crystal, space group, functional, result
RbLiMn2I8, "P-3, #147", r²SCAN+U+rVV10, ρλ figure of merit along the worst transport axis 66.9 ×10⁻¹⁶ Ω m²; spin polarization of the current 100 %
Ti5RhIr6, "Immm, #71", r2SCAN, ρλ figure of merit along the worst transport axis 43.5 ×10⁻¹⁶ Ω m²
Ti2Fe2Co2InAl, "P-4m2, #115", r2SCAN, ρλ figure of merit along the worst transport axis 83.1 ×10⁻¹⁶ Ω m²
ZnGa7Al4, P-1, r2SCAN, ρλ figure of merit along the worst transport axis 7.47 ×10⁻¹⁶ Ω m²
Y4AuTe3, "Cmmm, #65", r²SCAN+rVV10, ρλ figure of merit along the worst transport axis 35.3 ×10⁻¹⁶ Ω m²
V4PdPt5, P4/mmm, r2SCAN, ρλ figure of merit along the worst transport axis 28.7 ×10⁻¹⁶ Ω m²
Pd4PtCu3, "Pmma, #51", r2SCAN, ρλ figure of merit along the worst transport axis 25.1 ×10⁻¹⁶ Ω m²
YSc2Cu2, "Cmcm, #63", r2SCAN, ρλ figure of merit along the worst transport axis 22.9 ×10⁻¹⁶ Ω m²